Computed values

We ran BEEF-vdW on Cs4Ge(P2Se6)2 [No. 29] and found that its formation energy is -0.60 eV per atom.
We ran r2SCAN+U on MgPuF6 [No. 12] and found that its formation energy is -3.82 eV per atom.
When Pd6GeSi2 [No. 174] is calculated with vdW-DF-C09, the formation energy is -0.66 eV per atom.
We ran WC on K4Na2PSb [No. 187] and found that its formation energy is -0.36 eV per atom.
When Ba2Ag7In12 [P-6] is calculated with r2SCAN meta-GGA, the formation energy is -0.22 eV per atom.
When CaY2Zn9 [No. 166] is calculated with r2SCAN meta-GGA, the formation energy is -0.33 eV per atom.
We ran r2SCAN+rVV10 on CsCaBiO3 [No. 11] and found that its formation energy is -2.02 eV per atom.
When Sr3W2O3N4 [No. 42] is calculated with rev-vdW-DF2, the formation energy is -1.79 eV per atom.
When Ti2AlN MAX phase is calculated with r2SCAN meta-GGA, the formation energy is -1.29 eV per atom.